Q: What does r2SCAN give for tetragonal Sm2CoGa8 (P4/mmm)?
A: The shear modulus G is 52.8 GPa, the modulus of elasticity in tension is 131 GPa, the Poisson's ratio ν is 0.24, the mass density is 7.58 g/cm^3, the B is 83.1 GPa and the universal anisotropy index (5G_V/G_R + K_V/K_R − 6) is 0.05.

Task: estimate the r2SCAN result for tetragonal SrCa2Mg3 (P4/mmm).
Answer: shear modulus G 13.5 GPa, modulus of elasticity in tension 34.3 GPa, Poisson's ratio ν 0.27, mass density 2.01 g/cm^3, B 24.3 GPa and universal anisotropy index (5G_V/G_R + K_V/K_R − 6) 3.8

Task: estimate the r2SCAN result for monoclinic ZrTiNbN4 (P2/m).
Answer: shear modulus G 151 GPa and modulus of elasticity in tension 365 GPa

Task: estimate the r²SCAN+rVV10 result for tetragonal La2Zr2O5Te2 (I4/mmm).
Answer: shear modulus G 40.3 GPa, modulus of elasticity in tension 99.5 GPa, Poisson's ratio ν 0.24, mass density 5.85 g/cm^3, B 48.3 GPa and universal anisotropy index (5G_V/G_R + K_V/K_R − 6) 2.8